Computed values

r2SCAN predicts that Ce2 Eu1 S8 Si2 (space group Cc, no. 9) has a heat of formation of -1.73 eV atom⁻¹.
r2SCAN gives MoSi2-type Au2Al (space group I4/mmm, no. 139) (NSP calculation) a heat of formation of -0.31 eV atom⁻¹. In experiments on Au2Al (γ), the formation enthalpy is -104.7 kJ/mol, or -0.3617 eV/atom.
r2SCAN+U predicts that Cl4 Cu1 Li1 Mn1 (space group Imma, no. 74) has a magnetic moment of 0.00 μB per atom.
r2SCAN with spin–orbit coupling gives electrons as charge carriers in Ga1 O4 Ta1 (space group I41md, no. 109) a 900 K Seebeck coefficient when doped to 1e+18 carriers per cubic centimeter of -648 μV K⁻¹, a 900 K Seebeck coefficient when doped to 1e+19 carriers per cubic centimeter of -450 μV K⁻¹, a 900 K Seebeck coefficient when doped to 1e+20 carriers per cubic centimeter of -257 μV K⁻¹ and a 900 K Seebeck coefficient when doped to 1e+21 carriers per cubic centimeter of -95 μV K⁻¹.
PBEsol predicts that ordered In0.25Ga0.75P0.5Sb0.5 (space group P3m1, no. 156) (+3% biaxial strain in (0001), no Poisson relaxation) has a wavenumber of the lowest-lying optical phonon at the Brillouin zone centre (negative if imaginary) of 37.97 1/cm.
r2SCAN+U shifted to the HSE06 gap gives ordered Cd0.5Zn0.5NiF4 (space group Cmmm, no. 65) an index of refraction along a at a wavelength of 589 nm of 1.54, an index of refraction for b-polarized light (589 nm) of 1.54 and a refractive index along the c axis at 589 nm of 1.57.
LDA gives CdN6 (space group C2) (-1.2% uniaxial strain along [100]) a ΔE vs. the undeformed cell of 0.248 meV/atom and a uniaxial stress σ (positive in tension) of -0.527 GPa.
revTPSS gives Hf1 In1 Zn1 (space group P4/nmm, no. 129) an electronic density of states near the Fermi level (within about 0.2 eV) of 0.546 states/eV per atom.
r2SCAN gives Ca1 Hg1 O2 (space group R-3m, no. 166) a mean vibrational wavenumber of the Ca sublattice of 226 1/cm, a mean vibrational wavenumber of the Hg sublattice of 94 1/cm and a mean vibrational wavenumber of the O sublattice of 398 1/cm.
r2SCAN predicts that As1 Ca1 Ir2 Si1 (space group P4/nmm, no. 129) has a Ca 3d partial density of states at the Fermi level per eV per Ca atom of 0.39, an Ir 5d partial density of states at the Fermi level per eV per Ir atom of 0.43, a Si 3p partial density of states at the Fermi level per eV per Si atom of 0.28, an As 4s partial density of states at the Fermi level per eV per As atom of 0.070 and an As 4p partial density of states at the Fermi level per eV per As atom of 0.42.
r2SCAN gives Hg1 Na2 O2 (space group I4/mmm, no. 139) (temperature: 600 K) a cubic force at classical thermal amplitudes (% of harmonic) of 28, a percentage contribution of four-phonon processes to the scattering of heat-carrying phonons of 24 and a Wigner coherence term as a percentage of total κ_L of 9.
r2SCAN+rVV10 gives I2Cl (space group C2) an electric field gradient V_zz at Cl of -20.3 ×10²¹ V/m², a Cl-site field-gradient asymmetry parameter of 0.93, an abs(C_Q) for Cl of 40.0 MHz and a highest ν_NQR(Cl) of 22.7 MHz.
r2SCAN+rVV10 and r2SCAN predicts that MgMoTeO6 (space group P21212) has an elastic constant C44 of 18.6 GPa, an elastic constant C55 of 29.1 GPa and an elastic constant C66 of 53.8 GPa.
r2SCAN+rVV10 predicts that PbSb2Te4 (space group R-3m) has an average electron effective mass of 0.20 mₑ.
PBEsol predicts that Pt (space group Fm-3m, no. 225) has a spin magnetic moment of Pt of 0.00 μ_B.
r2SCAN predicts that ordered LaPd2In0.5Al1.5 (space group P-4m2, no. 115) has a hyperbolic spectral bandwidth Δ(ħω) of 0.00 eV and a mean imaginary part of the interband dielectric function from 800 to 2500 nm of 42.
r2SCAN predicts that C4 Mg1 Sc3 (space group Immm, no. 71) has a mean atoms-in-molecules (AIM) charge on Sc of 1.59 e, a mean atoms-in-molecules (AIM) charge on Mg of 1.57 e and a mean atoms-in-molecules (AIM) charge on C of -1.49 e.
r2SCAN predicts that V2CrRh (space group P4/mmm) has a T_C of 1100 K, a T_MFA of 1720 K, a Curie-Weiss temperature θ_CW of -2730 K and a magnon energy bandwidth of 806 meV.
PBEsol predicts that InAu2AsS4 (space group P1) (on the lattice of InAu2AsSe4) has a wavenumber of the lowest-lying optical phonon at the Brillouin zone centre (negative if imaginary) of 28.72 1/cm, a relative permittivity ε_r (electronic contribution, averaged over directions) of 7.979 and a directionally averaged long-wavelength refractive index of 2.825.
r2SCAN+rVV10 predicts that a (110)-oriented surface of Ag1 Cs3 Sn4 (space group Pmmn, no. 59) has a specific surface energy of 0.26 J/m².
r2SCAN with HSE06 band edges gives an As-on-Al antisite defect in Al2 As3 Ga1 (space group Cc, no. 9) (4a (0.5, 0.08, 0.5)) a ZPL for capture of a valence-band hole (initial charge state 0) of 1.05 eV, a d_FC (hole capture, initial charge state 0) of 0.13 eV, an average phonon energy for hole capture in charge state 0 of 28 meV, a lower limit of the Huang-Rhys parameter for hole capture at q = 0 of 4.7, a classical barrier height E_b for nonradiative h⁺ capture at q = 0 of 1.57 eV and a peak photon energy emitted if hole capture by the 0 charge state is radiative of 0.91 eV.
r2SCAN+rVV10 predicts that As1 Bi1 Se1 (space group Pnma, no. 62) has a shear modulus of 25.2 GPa, an elastic modulus (E) of 61.0 GPa, a Poisson's ratio of 0.21, a crystal density of 7.60 g cm⁻³, a bulk modulus B of 32.4 GPa and a universal anisotropy of 0.83.
r2SCAN+rVV10 predicts that the MoN(11-20) (P63mc)/ZrCl2(0001) (R3m) interface has a shortest distance across the interface of 2.80 Å and an interface dipole of 0.562 eV.
r2SCAN predicts that O5 V2 (space group P-1, no. 2) has an electron Fröhlich parameter α_e of 4.47, an electron polaron binding energy of 303 meV, a polaronic electron mass of 8.9 mₑ, a hole Fröhlich coupling constant of 5.87 and a mean longitudinal optical phonon energy of 65 meV.